Simulation summary

MgTiN2 (Pnma), at 600 K / r²SCAN / lattice contribution to the thermal conductivity along a within one grain of size 100 nm 4.8 W/(m·K) / lattice thermal conductivity along the b axis within a single 100 nm grain 11 W/(m·K) / grain-interior phonon thermal conductivity parallel to c at 100 nm grain size 4.5 W/(m·K)
Cs3RbTe2 (#115), -0.75% biaxial strain parallel to (001) / PBEsol / frequency of the lowest Γ-point optical mode (negative values denote imaginary frequencies) 37.95 cm-1 / orientationally averaged electronic relative permittivity ε_r,∞ 3.637 / mean long-wavelength refractive index 1.907 / birefringence (n_e − n_o) 0.005
BaCoSn (#129) / r2SCAN+rVV10 / net magnetization 0.0 μB per atom
Ti2NbRu6Al3 (#12) / PBEsol / electronic density of states near the Fermi level (within about 0.4 eV) 0.687 states/eV per atom
sarcopside-type Ni3(PO4)2 (P21/c) / r2SCAN+U / effective DOS N_v (T = 300 K) 4e+20 cm⁻³ / VB1–VB2 splitting in the spin channel of the VBM 0.00 eV / separation of the valence-band edges of the two spin channels 0.25 eV
hexagonal MoS2(0001)/CuInS2(101) junction / r2SCAN+rVV10 / ideal work of separation 0.25 J/m^2 / shortest nearest-neighbor distance across the interface 2.30 Å / interface dipole potential -0.23 eV
defect chalcopyrite CdAl2Te4 (#82), point defect In_Cd / r2SCAN+rVV10 with HSE06 band edges / number of unpaired electrons per defect of charge +1 0.00 / number of unpaired electrons per defect of charge 0 1 / number of unpaired electrons per defect of charge -1 0.00
CaLa2BiO6 (#146) / r²SCAN / cell volume per atom 16 Å3/atom
PbAlIO6 (#149) / r2SCAN+SOC / valence-band spin splitting 2 meV / spin splitting of the conduction band 15 meV / conduction band spin splitting parameter α_c 0.30 eV Å
AgFeV2O7 (#2) / r2SCAN+U and HSE06 / electronic contribution to the dielectric constant 4.68 / ionic permittivity 10.1 / real part of the refractive index 2.16 / birefringence δ 0.082 / sub-gap reflectivity R 0.135 / electronic polarizability 18.6 Å³ per formula unit
49Al2O3-30P2O5-21B2O3 glass (mol%) / r²SCAN (remark: a learned potential made the glass) / static dielectric constant 5.004
TiRh4Zn2Ge (#123) / HSE06 / elastic stiffness constant C33 285.2 GPa / elastic stiffness constant C44 95.48 GPa / Poisson's ratio (Voigt–Reuss–Hill average) 0.322 / polycrystalline longitudinal elastic wave velocity v_l 5.714 km/s / v_t (polycrystal) 2.930 km/s / Debye temperature Θ_D from the average sound velocity 410.0 K
Mg2ZnCdPt2O8 (#44), [010] axis strained uniaxially by -1% / r²SCAN / strain energy per atom 0.802 meV/atom / applied uniaxial stress (σ > 0 for tension) -2.198 GPa
ScHf6N8 (#225) / r²SCAN / shear modulus G 185 GPa / E-modulus 447 GPa / Poisson's ratio ν 0.21 / mass density 11.3 g cm⁻³ / inverse volume compressibility 254 GPa / universal anisotropic index 0.09
Zn2MnSbO6 (#1), at 300 kelvin / r2SCAN+U / frequency at 50% cumulative lattice thermal conductivity for 100 nm grains 79 cm-1 / frequency at 90% cumulative lattice thermal conductivity for 100 nm grains 239 cm-1
PuIr2 (Fd-3m), Ta substituting for Pu, 1 in 8 / PBEsol / a-axis length 7.446 Å / doped-site bond distance d_avg, averaged over the 16 nearest neighbours 3.083 Å / relative change in volume per atom -1.267 %
Hf0.78Zr0.17Al0.05O1.05N0.617 glass / r²SCAN (remark: a learned potential made the glass) / static dielectric constant 26.873
Ba2Pt6GaGe (#166) / r²SCAN / shear modulus G 28.6 GPa / E-modulus 79.0 GPa / Poisson's ratio ν 0.38 / mass density 12.1 g cm⁻³ / inverse volume compressibility 112 GPa / universal anisotropic index 1.9
NH4LiBeF4 (#33) / r²SCAN / pressure derivative of the band gap 142 meV/GPa / calculated derivative of the band gap with respect to ln V -5.12 eV / calculated direct-gap volume deformation potential a_V -5.12 eV / inverse volume compressibility 36.0 GPa
Ca3AsN (#62), (100) surface / r²SCAN / surface energy γ 0.9 J/m^2
KBiCd2F8 (#47) / r2SCAN shifted to the HSE06 gap / long-wavelength limit of the optical refractive index n_∞ 1.63 / electronic contribution to the dielectric constant 2.67 / refractive index at 589 nm 1.65 / Δn (long-wavelength limit) 0.017 / double refraction for 589 nm light 0.018 / reciprocal dispersive power 47
Sc3Ga5O12 (#230) / r²SCAN / shear modulus G 86.2 GPa / E-modulus 223 GPa / Poisson's ratio ν 0.30 / mass density 5.26 g cm⁻³ / inverse volume compressibility 181 GPa / universal anisotropic index 0.07
Y2Pt4Al3 (Cmce) / r²SCAN / 4d orbital population per Y atom (occupied states) 2.0 / mean energy of the filled yttrium 4d states measured from the Fermi level -3.04 eV / 5d orbital population per Pt atom (occupied states) 9.0 / mean energy of the filled platinum 5d states measured from the Fermi level -3.90 eV / 3p orbital population per Al atom (occupied states) 2.2 / mean energy of the filled aluminum 3p states measured from the Fermi level -3.82 eV
BiO2(11-1)/SnO2(110) junction / r2SCAN+rVV10 / ideal work of separation 0.705 J/m^2 / shortest nearest-neighbor distance across the interface 2.08 Å / interface dipole potential -1.60 eV
MgHg3Te4 (#121) / r2SCAN+SOC (remark: The undoped crystal's own electrons and holes change the coefficient by 10 μV/K or more up to 10¹⁸ per cm³ at 300 K, up to 10¹⁹ at 600 K and up to 10¹⁹ at 900 K, and the second set's often at heavier doping and lower temperature too. Those values, of which some even have their sign reversed, hang on the gap, and on giving electrons and holes the same relaxation time. r2SCAN usually makes a gap too narrow. HSE06 gives these bands a gap of 0.54 eV) / electrical conductivity per relaxation time σ/τ of the undoped material at room temperature 0.026 ×10¹⁸ per Ω m s / electrical conductivity per relaxation time σ/τ of the undoped material at 600 K 0.36 ×10¹⁸ per Ω m s / electrical conductivity per relaxation time σ/τ of the undoped material at 900 K 1.0 ×10¹⁸ per Ω m s
langbeinite-type K2Zn2Be3F12 / r²SCAN / average QTAIM charge of K 0.92 e / average QTAIM charge of Zn 1.55 e / average QTAIM charge of Be 1.78 e / average QTAIM charge of F -0.86 e
Ru2AsP3 (#6) / r²SCAN / max. polar LO freq. 485 cm-1
RhAsO4 (#109), (100) surface, O termination above RhAsO2, from the bulk band edges / r²SCAN / E_vac − E_CBM 6.2 eV
NiPt3Ga (#63) / r²SCAN / bulk modulus B_0 228 GPa
Pb5(PO4)3Br (P63/m) / r²SCAN / average QTAIM charge of Pb 1.50 e / average QTAIM charge of P 3.84 e / average QTAIM charge of O -1.53 e / average QTAIM charge of Br -0.65 e
AgBr(100)/In2Si2O7(110) junction / r2SCAN+rVV10 / ideal work of separation 0.59 J/m^2 / shortest nearest-neighbor distance across the interface 2.44 Å / interface dipole potential -0.05 eV
CaFe2(PO4)2(OH) (Pbam) / r2SCAN+U / energy above hull (E_hull) 0.0 meV/atom / mass density 3.59 g cm⁻³; vs expt.: density = 3.615 g/cm³ (melonjosephite, X-ray cell)